Calculated properties

formula & symmetry & functional & result \\
\hline
Al₂CaSe₄ & Cccm & HSEsol & unit cell volume 684.6 Å³; number of atoms in the cell 28; volume per atom 24.45 Å³ \\
GaInPSb & P3m1 & PET-OMat-S (machine-learned potential) & unit cell volume 113.7 Å³; number of formula units Z 1 \\
FeTi₄ & I4/m & DFT-r2SCAN & unit cell volume 153.2 Å³; number of formula units Z 2 \\
ZnKP & P6₃/mmc & DFT-r2SCAN & unit cell volume 145.0 Å³; number of formula units Z 2; volume per atom 24.16 Å³ \\
EuH₂ & Fm3̄m & DFT-PBEsol & unit cell volume 163.9 Å³; number of atoms in the cell 12; volume per atom 13.66 Å³ \\
CdZn3O4 & P3m1 & PET-OMat-S (machine-learned potential) & unit cell volume 107.7 Å³; number of formula units Z 1 \\
As₄Te₃S₃ & Cm & PET-OMat-S+D3(BJ) (machine-learned potential) & unit cell volume 479.7 Å³; number of formula units Z 2 \\
AlCuMg₄ & I422 & DFT-r2SCAN & unit cell volume (12 atoms) 231.5 Å³ \\